Calculated properties

With DFT (r2SCAN), we obtain for Pd4Zn3Al (I4/mmm) a unit cell volume (16 atoms) of 223.8 Å³.
Calculations on NbVPt8 (Cmmm, #65) with DFT (r2SCAN) yield a conventional cell volume of 304.7 Å³ and a number of atoms in the cell of 20.